DFT results

## CaMn₃Br₈ (No. 166)
hybrid DFT (HSE06) results
calculated least direct gap: 4.41 eV

## Mn2AlCr3S8 (R-3m), at 600 K
DFT (r2SCAN) results
median free path (heat carriers): 64 nm
median speed (heat carriers): 3.2 km/s
median lifetime (heat carriers): 14 ps

## Ta3Nb4 (I4/mmm)
DFT (r2SCAN) results
formation energy: 0.0 eV/atom

## PaUS₄ (No. 141)
DFT (r2SCAN) results
states at the Fermi level: 0.57 per eV per atom

## Ba₂AuZn₄Al₃ (No. 115)
DFT (r2SCAN) results
interband ε2 (0.5 eV): 65
interband ε2 (0.75 eV): 45
interband ε2 (1 eV): 33
interband ε2 (1.25 eV): 22
interband ε2 (1.5 eV): 21
interband ε2 (2 eV): 18

## HCl phase III
hybrid DFT (HSE06) results
calculated band gap: 7.3 eV

## RbKUF6 (P-31c)
r2SCAN+U results
formation energy: -3.6 eV/atom

## AgIn₅Ga₂ (No. 63)
DFT (r2SCAN) results
plasma frequency: 6.96 eV
rms Fermi velocity: 10.6 ×10⁵ m/s
resistivity times mean free path: 11.4 ×10⁻¹⁶ Ω m²
lowest plasma frequency: 6.08 eV
highest plasma frequency: 8.30 eV
resistivity times mean free path along best axis: 8.43 ×10⁻¹⁶ Ω m²

## LaCr₄C₄ (No. 87)
DFT (r2SCAN) results
plasma frequency: 1.78 eV
rms Fermi velocity: 1.82 ×10⁵ m/s
resistivity times mean free path: 30.3 ×10⁻¹⁶ Ω m²
lowest plasma frequency: 1.65 eV
highest plasma frequency: 2.01 eV
resistivity times mean free path along best axis: 23.2 ×10⁻¹⁶ Ω m²

## RuGe (Pm-3m)
vdW-DF3-opt1 results
volume: 14 Å³/atom

## LaY₄Sc₂ (No. 1)
DFT (r2SCAN) results
mean Bader charge (La): 0.05 e
mean Bader charge (Y): 0.30 e
mean Bader charge (Sc): -0.62 e

## Pt4FeZn3 (I4/mmm)
DFT (r2SCAN) results
density of states within about 0.2 eV of the Fermi level: 0.232 states/eV per atom
spin polarisation near the Fermi level: -17.45 %
largest spin moment on one atom: 3.413 μB

## BeSe (No. 129)
r2SCAN+rVV10 results
mean Bader charge (Be): 1.64 e
mean Bader charge (Se): -1.64 e

## Si₂N₂O (No. 36), H at an interstitial site neighboring a B-for-Si substitution
PBE0 results
binding energy (positive if they attract) (B_Si(0) + H_i(+1) → B_Si–H_i(+1)): 0.62 eV
binding energy (positive if they attract) (B_Si(-1) + H_i(+1) → B_Si–H_i(0)): 1.57 eV

## R-3m RbPrSe2(0001) on Fm-3m CaF2(111)
r2SCAN+rVV10 with HSE06 band edges results
remark: 4f levels left out
valence offset (film less substrate): 7.31 eV
conduction offset (film less substrate): 0.33 eV

## FeGa2Si (P63/mmc), -2.4% biaxial strain in the (0001) plane
hybrid DFT (HSE06) results
remark: without LO-TO splitting
highest zone-center phonon frequency: 434 cm-1